r2SCAN run on Sr2Pt7Ga12 (P-6) finished: conventional cell volume (Z = 1) = 367.5 Å³, volume per atom = 17.50 Å³
PET-OMat-S (machine-learned potential) run on FePtSb6 (C2/m) finished: unit-cell volume (32 atoms) = 805.6 Å³
optPBE-vdW run on VGa (P21/m) finished: unit cell volume = 56.90 Å³, number of formula units Z = 2
r2SCAN+rVV10 run on Ba2YOsO6 (Fm-3m) finished: unit cell volume = 580.8 Å³, number of atoms in the cell = 40
LDA run on In2GaP3 (Cmc21) finished: unit cell volume = 552.3 Å³, number of atoms in the cell = 24
optB88-vdW run on AuF2 (Cmce) finished: volume of the unit cell (Z = 4) = 186.1 Å³
PBEsol run on Fe4Co5 (I4/mmm) finished: unit cell volume (18 atoms) = 196.5 Å³
PBEsol+D3(BJ) run on Sr2SSe (P4/mmm) finished: volume of the conventional unit cell = 109.1 Å³, number of formula units Z = 1
PBEsol run on Rb3K2AgBiSb (R3m) finished: unit cell volume (hexagonal axes) = 938.0 Å³, number of formula units Z = 3, volume per atom = 39.08 Å³
r2SCAN run on TiGeNOF9 (P212121) finished: unit cell volume = 702.0 Å³, number of formula units Z = 4
PBEsol run on Ti3NbC4 (Pm-3m) finished: volume of the conventional unit cell (8 atoms) = 81.57 Å³
r2SCAN+D3(BJ) run on RaSrMgMoO6 (F-43m) finished: unit cell volume (Z = 4) = 520.6 Å³
HSE06 run on CdZn5S5Se (P3m1) finished: unit cell volume = 256.4 Å³, number of formula units Z = 1
r2SCAN run on TiTe4 (P4/mcc) finished: unit cell volume = 302.8 Å³, number of formula units Z = 2, volume per atom = 30.28 Å³
r2SCAN run on Gd2RhAl3 (P63/mmc) finished: unit cell volume (12 atoms) = 233.5 Å³
r2SCAN run on CoAu4Al4 (Cmmm) finished: unit-cell volume (Z = 2) = 284.8 Å³
r2SCAN run on Ba2IrO6 (Fm-3m) finished: unit cell volume (36 atoms) = 545.5 Å³
PBE run on ordered Mg0.25Zn0.75S0.25Se0.5Te0.25 (Pm) finished: unit cell volume = 199.5 Å³, number of atoms in the cell = 8
r2SCAN+D3 run on wolframite-type MgMoO4 (P2/c) finished: volume of the conventional unit cell = 129.2 Å³, number of atoms in the cell = 12, volume per atom = 10.77 Å³
SevenNet-0 (machine-learned potential) run on Zr2GaC MAX phase finished: cell volume (8 atoms) = 139.2 Å³
PET-OMAD-S (machine-learned potential) run on beta-NaFeO2-type ZnGeN2 finished: unit cell volume = 181.1 Å³, number of atoms in the cell = 16
r2SCAN run on Mn2Au3Al3 (P63/mcm) finished: volume of the unit cell = 275.5 Å³, number of formula units Z = 2
HSE06 run on K3AsSe2S2 (Pnma) finished: unit-cell volume = 990.7 Å³, number of formula units Z = 4
rSCAN run on NaCl-type BaSe finished: volume of the unit cell (8 atoms) = 293.0 Å³
r2SCAN run on tetragonal Ruddlesden–Popper La4Ni3O10 finished: unit-cell volume = 409.7 Å³, number of atoms in the cell = 34, volume per atom = 12.05 Å³
r2SCAN run on ordered Zr0.5Ti0.5W2 (F-43m) finished: unit cell volume (24 atoms) = 428.6 Å³
GFN1-xTB (tight binding) run on Ga3P2As (F222) finished: unit cell volume = 550.9 Å³, number of atoms in the cell = 24
r2SCAN run on Ni2Ir (Cmcm) finished: unit cell volume (12 atoms) = 142.9 Å³, volume per atom = 11.91 Å³
rev-vdW-DF2 run on Ra2SbTe2F3 (Aem2) finished: conventional cell volume (32 atoms) = 909.8 Å³
LDA run on AgBiO2 (R-3m) finished: cell volume V (hexagonal axes) = 211.9 Å³, number of formula units Z = 3, volume per atom = 17.66 Å³
r2SCAN run on Sr2SnRuO6 (C2/m) finished: volume of the conventional unit cell = 256.4 Å³, number of atoms in the cell = 20, volume per atom = 12.82 Å³
r2SCAN+SOC run on Ba3Sr3SSe3Te2 (Cm) finished: unit cell volume (24 atoms) = 850.3 Å³